Crystal & Space group & Case & Functional & Remark & Result \\
\hline
BaSm2CoO5 & Immm & u: 10.3, double counting: following, bands: pbesol, kelvin: 600 & PBEsol+DMFT at 600 K with U = 10.3 eV, paramagnetic & 4f levels left out; 4f moments left out & paramagnetic DMFT band gap 2.34 eV; maximum single-axis long-lived local moment of the paramagnetic phase from DMFT 2.86 μ_B; maximum root-mean-square z component of the instantaneous local moment in DMFT 2.89 μ_B \\
tetragonal Ba2Au4Ga3Ge & P-4m2 & - & r2SCAN meta-GGA & - & ⟨q_Bader⟩(Ba) 1.32 e; ⟨q_Bader⟩(Au) -0.93 e; ⟨q_Bader⟩(Ga) 0.35 e; ⟨q_Bader⟩(Ge) 0.03 e \\
monoclinic Na2HoBiS4 & P2/m & - & r2SCAN meta-GGA & 4f levels left out & E above hull 2 meV atom⁻¹; volumetric mass density 4.92 g/cm³; formation enthalpy with spin-orbit coupling -1.473 eV per atom \\
orthorhombic MgTaIr2 & Pmmm & - & r2SCAN meta-GGA & - & Ta quadrupolar coupling magnitude 235 MHz; highest NQR transition frequency for Ta 50.1 MHz \\
Cu2SbTe3 & Cc & - & DFT (PBEsol) & - & enthalpy of formation 0.0 eV per atom \\
orthorhombic Pu2O2Cl5 & Cmmm & - & r2SCAN+U & - & V_zz at the O nucleus 5.63 ×10²¹ V/m²; (V_xx − V_yy)/V_zz at the O site 0.07; O quadrupolar coupling magnitude 3.49 MHz; highest NQR transition frequency for O 1.04 MHz \\
Cd0.886Mg0.114Se & F-43m & randomly substituted solid solution & r2SCAN+rVV10 & - & mean nearest-neighbour Cd–Se distance 2.64 Å; mean nearest-neighbour Mg–Se distance 2.57 Å \\
triclinic LiMnO(AsO4) & P-1 & - & r2SCAN+U & - & electron effective mass m_n* (density of states) 4.3 m_e; conduction band effective density of states N_c at room temperature 2.3e+20 per cm³; energy difference from the first conduction band to the next with the same spin 0.12 eV; m_h 4.3 m_e; m*_DOS,h 9.6 m_e; effective valence band density of states (300 K) 7.5e+20 per cm³ \\
4H-SiC & P63mc & Al diffusing interstitially, q=+1 & HSE06 hybrid DFT & - & energy barrier for migration within the (0 0 1) plane 1.27 eV \\
cubic NiSn2 & Fm-3m & neutral Sn interstitial (Sn(i)), 24-atom supercell, Sn-rich conditions & r2SCAN meta-GGA & doubtful & E_form 4.3 eV \\
triclinic C26H28CoN6O8 & P-1 & - & r2SCAN+rVV10 & - & Weiss temperature θ_W -0.087 K \\
BaInGaF$_6$ & P3m1 & erbium substitutional on indium, in the growth that favours it most & r2SCAN with HSE06 band edges & further charges may be stable & defect formation energy of the +2 charge state for E_F at the valence band edge -1.59 eV; defect formation energy of the +1 charge state for E_F at the valence band edge 1.61 eV; defect formation energy of the 0 charge state for E_F at the valence band edge 3.33 eV \\